Computed values

Q: What does r2SCAN meta-GGA give for FeIrS4 (P21/c, monoclinic)?
A: The unit-cell volume is 171.1 Å³, the number of atoms in the cell is 12 and the volume per atom is 14.26 Å³.

Task: estimate the AM05 result for Ta7Pt6 (R-3m, rhombohedral).
Answer: unit-cell volume (hexagonal axes) 640.6 Å³, number of atoms in the cell 39 and volume per atom 16.43 Å³

Task: estimate the DFT (PBEsol) result for Sc3SiS2 (Immm, orthorhombic).
Answer: unit-cell volume (12 atoms) 215.5 Å³ and volume per atom 17.96 Å³

Task: estimate the r2SCAN meta-GGA result for TiMoC (R-3m, rhombohedral).
Answer: unit-cell volume (hexagonal axes) 228.2 Å³ and number of formula units Z 6